Task: estimate the r²SCAN+rVV10 result for Ca$_3$Sn$_2$S$_7$ in P6$_3$, No. 173 (at a temperature of 300 K).
Answer: median free path (heat carriers) 51 nm, median speed (heat carriers) 2.5 km/s and median lifetime (heat carriers) 16 ps